First-principles data

orthorhombic NaCsSbClF6 (space group #36) by DFT-r2SCAN → magnetic moment 0.00 μB per formula unit